First-principles data

crystal	symmetry	functional	result
LaNiSb	F-43m	DFT (r2SCAN)	lanthanum phonon band centre 123 cm^-1; nickel phonon band centre 99 cm^-1; antimony phonon band centre 120 cm^-1
cubic Sc2MgO4	Fd-3m, cubic	DFT (r2SCAN)	magnesium phonon band centre 314 cm^-1; scandium phonon band centre 297 cm^-1; oxygen phonon band centre 436 cm^-1
monoclinic SrCuSe2O6	C2/c, monoclinic	DFT (r2SCAN)	strontium phonon band centre 124 cm^-1; copper phonon band centre 211 cm^-1; selenium phonon band centre 254 cm^-1; oxygen phonon band centre 428 cm^-1
ErPt2Si2	P4/nmm	DFT (r2SCAN)	erbium phonon band centre 90 cm^-1; platinum phonon band centre 106 cm^-1; silicon phonon band centre 314 cm^-1
SrTc2O8	R-3	DFT (r2SCAN)	strontium phonon band centre 120 cm^-1; technetium phonon band centre 295 cm^-1; oxygen phonon band centre 435 cm^-1
orthorhombic Pd5Fe	Cmmm, orthorhombic	DFT (r2SCAN)	iron phonon band centre 156 cm^-1; palladium phonon band centre 146 cm^-1
Ca4As2S	I-42d	DFT (r2SCAN)	calcium phonon band centre 170 cm^-1; arsenic phonon band centre 140 cm^-1; sulfur phonon band centre 173 cm^-1
monoclinic Rb2OHBr	P2_1/m, monoclinic	r²SCAN+rVV10	rubidium phonon band centre 78 cm^-1; oxygen phonon band centre 273 cm^-1; hydrogen phonon band centre 1542 cm^-1; bromine phonon band centre 75 cm^-1